First-principles data

We ran r2SCAN+U on V2O3F3 (P1) and found that its Néel temperature TN is 49 K, its magnetic ordering temperature in the mean-field approximation is 76 K, its paramagnetic Curie–Weiss temperature is 27 K, its magnon bandwidth is 63 meV, its max. magnon speed is 15 km s⁻¹ and its smallest spin wave velocity is 5.5 km s⁻¹.

When FeAlTeO6 (P-31c) is calculated with r2SCAN+U, the Néel temperature TN is 62 K, the magnetic ordering temperature in the mean-field approximation is 79 K, the paramagnetic Curie–Weiss temperature is -76 K, the magnon bandwidth is 8.2 meV, the max. magnon speed is 5.3 km s⁻¹ and the smallest spin wave velocity is 4.1 km s⁻¹.

When Ba2LaCr2TaO8 (P4/mmm) is calculated with r2SCAN, the Néel temperature TN is 386 K, the magnetic ordering temperature in the mean-field approximation is 1050 K, the paramagnetic Curie–Weiss temperature is -1100 K, the magnon bandwidth is 153 meV and the max. magnon speed is 46 km s⁻¹.

We ran r2SCAN+U on Mg5MnO6 (C2/m) and found that its Néel temperature TN is 3.3 K, its magnetic ordering temperature in the mean-field approximation is 4.8 K, its paramagnetic Curie–Weiss temperature is -2.8 K, its magnon bandwidth is 0.55 meV, its max. magnon speed is 0.34 km s⁻¹ and its smallest spin wave velocity is 0.09 km s⁻¹.

When FeGa2VO6 (C2/c) is calculated with r2SCAN+U, the Néel temperature TN is 16 K, the magnetic ordering temperature in the mean-field approximation is 31 K, the paramagnetic Curie–Weiss temperature is 26 K, the magnon bandwidth is 14 meV, the max. magnon speed is 0.74 km s⁻¹ and the smallest spin wave velocity is 0.32 km s⁻¹.

We ran r2SCAN+U+rVV10 on NaTlMoBr6 (P-31c) and found that its Néel temperature TN is 453 K, its magnetic ordering temperature in the mean-field approximation is 692 K, its paramagnetic Curie–Weiss temperature is 618 K, its magnon bandwidth is 263 meV and its max. magnon speed is 32 km s⁻¹.

We ran r2SCAN+U on Li2NiTiO4 (P2/m) and found that its Néel temperature TN is 18 K, its magnetic ordering temperature in the mean-field approximation is 37 K, its paramagnetic Curie–Weiss temperature is 5.9 K, its magnon bandwidth is 16 meV, its max. magnon speed is 3.0 km s⁻¹ and its smallest spin wave velocity is 0.16 km s⁻¹.

When Fe2Al3 (I4/mmm) is calculated with r2SCAN (remark: The state that began with all its spins parallel has lost its moments, and lies 38 meV per spin above this order in r2SCAN, which is far less than parallel spins do in the model. So its spins don't follow the model, and none of these values can be relied on), the Néel temperature TN is 286 K, the magnetic ordering temperature in the mean-field approximation is 690 K, the paramagnetic Curie–Weiss temperature is -1260 K, the magnon bandwidth is 332 meV and the max. magnon speed is 100 km s⁻¹.